{"formula": "NbW₃S₃Se₅", "sg": "P3m1", "xc": "GFN1-xTB (tight binding)", "remark": "doubtful: it relaxed to a cell whose proportions differ from the given one's by over 8%", "conventional cell volume [Å³]": 213.5, "number of atoms in the cell": 12}
{"formula": "RhPd", "sg": "P3̄m1", "xc": "PBEsol", "conventional cell volume [Å³]": 56.32, "number of formula units Z": 2}
{"formula": "V12Ge3P", "sg": "Pmmm", "xc": "r2SCAN", "conventional cell volume [Å³]": 208.0, "number of atoms in the cell": 16}
{"formula": "tantalum monosulfide (TaS)", "sg": "P6̄m2", "xc": "r2SCAN", "conventional cell volume (2 atoms) [Å³]": 30.68}
{"formula": "C3H3BrN2O3", "sg": "P21/m", "xc": "HSE06+D3", "conventional cell volume (24 atoms) [Å³]": 294.3}
{"formula": "K₂ClBr", "sg": "P4mm", "xc": "LDA", "conventional cell volume [Å³]": 307.2, "number of formula units Z": 3}
{"formula": "CdZnTe₂", "sg": "P3m1", "xc": "PET-OMat-S (machine-learned potential)", "conventional cell volume [Å³]": 526.6, "number of formula units Z": 4}
{"formula": "SbAs₃N₄O₄", "sg": "P1", "xc": "r2SCAN", "conventional cell volume (12 atoms) [Å³]": 193.2, "volume per atom [Å³]": 16.10}
{"formula": "Mg3ZnSe3Te", "sg": "Pm", "xc": "r2SCAN", "conventional cell volume [Å³]": 216.2, "number of formula units Z": 1}
{"formula": "aluminium monotelluride (AlTe)", "sg": "C2/m", "xc": "PET-MAD-S 1.6+D3(BJ) (machine-learned potential)", "conventional cell volume (24 atoms) [Å³]": 758.1, "volume per atom [Å³]": 31.59}
{"formula": "FeAlO₂(OH)₂", "sg": "Pm", "xc": "r2SCAN+rVV10", "conventional cell volume [Å³]": 61.12, "number of formula units Z": 1}
{"formula": "Y₇Mn₈ScTe₈O₄₈", "sg": "P1̄", "xc": "r2SCAN+U", "conventional cell volume (72 atoms) [Å³]": 887.0, "volume per atom [Å³]": 12.32}
{"formula": "Sb₂Ga₃N₅", "sg": "R3m", "xc": "LDA", "conventional cell volume (hexagonal axes, 30 atoms) [Å³]": 401.9}
{"formula": "TaNbN₂", "sg": "P6̄", "xc": "r2SCAN", "conventional cell volume [Å³]": 137.5, "number of atoms in the cell": 12}
{"formula": "Mo2Si5C7", "sg": "R3m", "xc": "PET-OMAD-S (machine-learned potential)", "conventional cell volume (hexagonal axes) [Å³]": 460.2, "number of atoms in the cell": 42}
{"formula": "KInSe", "sg": "Cmcm", "xc": "HSE06", "conventional cell volume (12 atoms) [Å³]": 355.0, "volume per atom [Å³]": 29.58}
{"formula": "MoWS4", "sg": "P-3m1", "xc": "LDA", "conventional cell volume [Å³]": 205.3, "number of formula units Z": 2}
{"formula": "galena (PbS)", "sg": "Fm-3m", "xc": "PBEsol", "conventional cell volume [Å³]": 205.0, "number of atoms in the cell": 8}
{"formula": "bismuth(V) fluoride (BiF₅)", "sg": "Cmc2₁", "xc": "HSE06+D3", "conventional cell volume (Z = 4) [Å³]": 384.5}
{"formula": "LiCa₂Al₃", "sg": "R3̄m", "xc": "r2SCAN", "conventional cell volume (hexagonal axes, 18 atoms) [Å³]": 392.2}
{"formula": "Ruddlesden-Popper Ba₃Zr₂S₇", "sg": "I4/mmm", "xc": "r2SCAN+rVV10", "conventional cell volume (24 atoms) [Å³]": 638.6, "volume per atom [Å³]": 26.61}
{"formula": "Co₄Fe₃Ni", "sg": "P4̄m2", "xc": "PBEsol", "conventional cell volume (8 atoms) [Å³]": 85.89}
{"formula": "Ta₄CrRh", "sg": "P2/m", "xc": "HSE06", "conventional cell volume [Å³]": 97.39, "number of atoms in the cell": 6}
{"formula": "rock-salt TiN", "sg": "Fm-3m", "xc": "MEAM (force field)", "conventional cell volume (Z = 4) [Å³]": 76.87}
{"formula": "Pd₂Al", "sg": "Pnma", "xc": "PBEsol", "conventional cell volume [Å³]": 169.6, "number of atoms in the cell": 12}
{"formula": "Cs4HfZrI8Br4", "sg": "C2/m", "xc": "PBEsol", "conventional cell volume [Å³]": 1453, "number of atoms in the cell": 36}
{"formula": "Li₂BaSrH₆", "sg": "Fm3̄m", "xc": "r2SCAN", "conventional cell volume [Å³]": 476.0, "number of atoms in the cell": 40, "volume per atom [Å³]": 11.90}
{"formula": "Bi₂RuTiO₆", "sg": "C2/m", "xc": "MACE-MPA-0 (machine-learned potential)", "conventional cell volume [Å³]": 259.5, "number of formula units Z": 2, "volume per atom [Å³]": 12.97}
{"formula": "Pt2Si3", "sg": "P63/mmc", "xc": "MACE-MPA-0 (machine-learned potential)", "conventional cell volume [Å³]": 160.4, "number of atoms in the cell": 10, "volume per atom [Å³]": 16.04}
{"formula": "TiHf₃Mo₂C₃", "sg": "P3m1", "xc": "MACE-MPA-0 (machine-learned potential)", "conventional cell volume (Z = 1) [Å³]": 126.8}
{"formula": "ytterbium hexaboride (YbB₆)", "sg": "Pm3̄m", "xc": "LAK", "conventional cell volume [Å³]": 70.42, "number of formula units Z": 1}
{"formula": "HfWS5", "sg": "I4mm", "xc": "PET-MAD-S 1.6 (machine-learned potential)", "conventional cell volume (Z = 2) [Å³]": 477.0}